DFT results

non-crystalline aluminum silicon oxynitride (Si/(Al+Si) = 0.11, N/(N+O) = 0.42) by r²SCAN+rVV10 (remark: a learned potential made the glass; this method failed its lab check; its conductivities tend to be low) => κ_AF(300 K) 1.49 W/m-K, thermal diffusivity D at T = 300 K 0.632 mm²/s
non-crystalline Se0.86Ge0.14 by r²SCAN+rVV10 (remark: a learned potential made the glass; this method failed its lab check; its conductivities tend to be low) => κ_AF(300 K) 0.128 W/m-K, thermal diffusivity D at T = 300 K 0.101 mm²/s
non-crystalline hafnium zirconium oxide (Zr/(Hf+Zr) = 0.37) by r²SCAN+rVV10 (remark: a learned potential made the glass; this method failed its lab check; its conductivities tend to be low) => κ_AF(300 K) 0.910 W/m-K, thermal diffusivity D at T = 300 K 0.358 mm²/s
non-crystalline Al0.68Y0.32Ox by r²SCAN+rVV10 (remark: a learned potential made the glass; this method failed its lab check; its conductivities tend to be low) => κ_AF(300 K) 1.06 W/m-K, thermal diffusivity D at T = 300 K 0.447 mm²/s